{"compound": "AgAuPa2N4", "space_group": "R-3m", "method": "hybrid DFT (HSE06)", "magnetic moment per formula unit [μB]": 0.00}
{"compound": "Mn3VBr8", "space_group": "R-3m", "method": "r2SCAN+U+rVV10", "net moment [μB/formula unit]": 0.00}
{"compound": "VRhTe", "space_group": "#216", "method": "SOGGA", "remark": "another spin order may be lower", "magnetic moment [μB per formula unit]": 2.00}
{"compound": "V5Mn4Fe2", "space_group": "#139", "method": "DFT (r2SCAN)", "magnetic moment [μB per formula unit]": 4.11}
{"compound": "CaMg14ZnO16", "space_group": "#139", "method": "hybrid DFT (HSE06)", "total magnetic moment [μB/formula unit]": 0.00}
{"compound": "Mn3(PO4)2", "space_group": "#64", "method": "r2SCAN+U", "total spin moment [μB/formula unit]": 0.00}
{"compound": "CsHgBi", "space_group": "#63", "method": "DFT (r2SCAN)", "magnetic moment [μB/formula unit]": 0.00}
{"compound": "La2FeGaO6", "space_group": "#148", "method": "DFT (r2SCAN)", "remark": "other calculations of this phase find no net moment", "magnetic moment [μB per formula unit]": 5.0}
{"compound": "KMgPO4·H2O", "space_group": "Pc", "method": "DFT (r2SCAN)", "net moment [μB/formula unit]": 0.00}
{"compound": "RbHg2F6", "space_group": "Fm-3m", "method": "DFT (r2SCAN)", "total spin moment per formula unit [μB]": 0.00}
{"compound": "Sr2ZrGeO6", "space_group": "P63/mmc", "method": "DFT (r2SCAN)", "net magnetic moment [μB per formula unit]": 0.00}
{"compound": "Tl9SbTe3S3", "space_group": "#1", "method": "r2SCAN+rVV10", "total magnetic moment [μB per formula unit]": 0.00}